## cubic Ba₁₂Ag₆Zn in Im3̄
r²SCAN results
energy above hull: 41 meV/atom
cohesive energy: 2.42 eV/atom
states at Fermi level: 0.92 per eV per atom
unenhanced Sommerfeld coefficient: 41.2 mJ/(mol K²)
density: 4.76 g/cm³

## Mg13Al16 in I-43m
r²SCAN results
energy above hull: 45 meV/atom
cohesive energy: 2.72 eV/atom
states at Fermi level: 0.40 per eV per atom
unenhanced Sommerfeld coefficient: 27.5 mJ/(mol K²)
density: 2.23 g/cm³

## tetragonal BiMnRuO₆ in P4₂nm
r²SCAN+U results
energy above hull: 116 meV/atom
states at Fermi level: 0.06 per eV per atom
unenhanced Sommerfeld coefficient: 1.35 mJ/(mol K²)
density: 7.15 g/cm³
formation energy with spin-orbit coupling: -1.336 eV/atom

## hexagonal Mn₇B₃ in P6₃mc
r²SCAN results
energy above hull: 105 meV/atom
cohesive energy: 4.29 eV/atom
states at Fermi level: 0.52 per eV per atom
unenhanced Sommerfeld coefficient: 12.4 mJ/(mol K²)
density: 6.62 g/cm³

## monoclinic Rh₃Te₂ in P2₁/m
r²SCAN results
energy above hull: 9 meV/atom
cohesive energy: 4.48 eV/atom
states at Fermi level: 0.39 per eV per atom
unenhanced Sommerfeld coefficient: 4.55 mJ/(mol K²)
density: 9.33 g/cm³
formation energy with spin-orbit coupling: -0.294 eV/atom

## trigonal MnAm₆Ge₂S₁₄ in P3
r²SCAN results
energy above hull: 0.0 meV/atom
cohesive energy: 4.40 eV/atom
states at Fermi level: 0.59 per eV per atom
unenhanced Sommerfeld coefficient: 32.2 mJ/(mol K²)
density: 6.81 g/cm³
formation energy with spin-orbit coupling: -1.556 eV/atom

## rhombohedral Cs₄UNp₃Se₈ in R3̄m
r²SCAN+rVV10 results
energy above hull: 0.0 meV/atom
cohesive energy: 4.60 eV/atom
states at Fermi level: 0.04 per eV per atom
unenhanced Sommerfeld coefficient: 1.6 mJ/(mol K²)
density: 6.47 g/cm³
formation energy with spin-orbit coupling: -1.675 eV/atom

## ZrAuB in Cmcm
r²SCAN results
energy above hull: 75 meV/atom
cohesive energy: 5.88 eV/atom
states at Fermi level: 0.25 per eV per atom
unenhanced Sommerfeld coefficient: 1.80 mJ/(mol K²)
density: 11.47 g/cm³
formation energy with spin-orbit coupling: -0.790 eV/atom

## orthorhombic ordered BaIn₀.₅Al₀.₅ in Imm2
r²SCAN results
energy above hull: 69 meV/atom
cohesive energy: 2.88 eV/atom
states at Fermi level: 0.66 per eV per atom
unenhanced Sommerfeld coefficient: 3.12 mJ/(mol K²)
density: 4.87 g/cm³

## orthorhombic Ca₂PtCu₂ in Immm
r²SCAN results
energy above hull: 48 meV/atom
cohesive energy: 4.00 eV/atom
states at Fermi level: 0.45 per eV per atom
unenhanced Sommerfeld coefficient: 5.35 mJ/(mol K²)
density: 6.75 g/cm³
formation energy with spin-orbit coupling: -0.456 eV/atom

## rhombohedral NaPaTe₂ in R3̄m
r²SCAN+rVV10 results
energy above hull: 17 meV/atom
cohesive energy: 4.31 eV/atom
states at Fermi level: 0.39 per eV per atom
unenhanced Sommerfeld coefficient: 3.64 mJ/(mol K²)
density: 6.75 g/cm³
formation energy with spin-orbit coupling: -1.054 eV/atom

## WNi4Pt5 in P4/mmm
r²SCAN results
energy above hull: 48 meV/atom
cohesive energy: 5.65 eV/atom
states at Fermi level: 0.94 per eV per atom
unenhanced Sommerfeld coefficient: 22.1 mJ/(mol K²)
density: 17.07 g/cm³
formation energy with spin-orbit coupling: -0.139 eV/atom

## hexagonal Ti₂CBi in P6₃/mmc
r²SCAN results
energy above hull: 61 meV/atom
cohesive energy: 5.43 eV/atom
states at Fermi level: 0.75 per eV per atom
unenhanced Sommerfeld coefficient: 7.04 mJ/(mol K²)
density: 8.27 g/cm³
formation energy with spin-orbit coupling: -0.593 eV/atom

## orthorhombic Ti₂Mo in Pnma
r²SCAN results
energy above hull: 40 meV/atom
cohesive energy: 5.05 eV/atom
states at Fermi level: 1.13 per eV per atom
unenhanced Sommerfeld coefficient: 7.95 mJ/(mol K²)
density: 6.48 g/cm³

## La4OsPtBr2 in P2/m
r²SCAN+rVV10 results
energy above hull: 0.0 meV/atom
cohesive energy: 5.57 eV/atom
states at Fermi level: 0.32 per eV per atom
unenhanced Sommerfeld coefficient: 5.92 mJ/(mol K²)
density: 7.70 g/cm³
formation energy with spin-orbit coupling: -1.230 eV/atom

## orthorhombic Ag₂SbS₃ in Imm2
r²SCAN+rVV10 results
energy above hull: 61 meV/atom
cohesive energy: 3.21 eV/atom
states at Fermi level: 0.24 per eV per atom
unenhanced Sommerfeld coefficient: 3.36 mJ/(mol K²)
density: 5.24 g/cm³
formation energy with spin-orbit coupling: -0.147 eV/atom

## orthorhombic ScNiSn₃ in Cmmm
r²SCAN results
energy above hull: 115 meV/atom
cohesive energy: 3.97 eV/atom
states at Fermi level: 0.32 per eV per atom
unenhanced Sommerfeld coefficient: 3.75 mJ/(mol K²)
density: 6.88 g/cm³
formation energy with spin-orbit coupling: -0.273 eV/atom

## Ca2RhPt3Al4 in P-4m2
r²SCAN results
energy above hull: 20 meV/atom
cohesive energy: 5.18 eV/atom
states at Fermi level: 0.36 per eV per atom
unenhanced Sommerfeld coefficient: 8.5 mJ/(mol K²)
density: 7.90 g/cm³
formation energy with spin-orbit coupling: -1.063 eV/atom

## orthorhombic Ca₃In₂Ge₃ in Cmcm
r²SCAN results
energy above hull: 92 meV/atom
cohesive energy: 3.37 eV/atom
states at Fermi level: 0.27 per eV per atom
unenhanced Sommerfeld coefficient: 5.04 mJ/(mol K²)
density: 4.76 g/cm³

## tetragonal TaVPt₁₄ in P4/mmm
r²SCAN results
energy above hull: 35 meV/atom
cohesive energy: 6.13 eV/atom
states at Fermi level: 0.94 per eV per atom
unenhanced Sommerfeld coefficient: 35.2 mJ/(mol K²)
density: 20.18 g/cm³
formation energy with spin-orbit coupling: -0.350 eV/atom

## tetragonal ordered Hf₀.₈Ti₀.₂N in I4/m
r²SCAN results
energy above hull: 37 meV/atom
cohesive energy: 7.29 eV/atom
states at Fermi level: 0.30 per eV per atom
unenhanced Sommerfeld coefficient: 1.44 mJ/(mol K²)
density: 12.27 g/cm³
formation energy with spin-orbit coupling: -1.882 eV/atom

## tetragonal VFePd₂ in P4/mmm
r²SCAN results
energy above hull: 5 meV/atom
cohesive energy: 4.62 eV/atom
states at Fermi level: 0.60 per eV per atom
unenhanced Sommerfeld coefficient: 5.60 mJ/(mol K²)
density: 9.46 g/cm³

## Y2AuSn in Amm2
r²SCAN results
energy above hull: 17 meV/atom
cohesive energy: 4.64 eV/atom
states at Fermi level: 0.35 per eV per atom
unenhanced Sommerfeld coefficient: 3.28 mJ/(mol K²)
density: 7.87 g/cm³
formation energy with spin-orbit coupling: -0.929 eV/atom

## La2PtCu in Pmc21
r²SCAN results
energy above hull: 13 meV/atom
cohesive energy: 5.08 eV/atom
states at Fermi level: 0.87 per eV per atom
unenhanced Sommerfeld coefficient: 8.24 mJ/(mol K²)
density: 8.86 g/cm³
formation energy with spin-orbit coupling: -0.713 eV/atom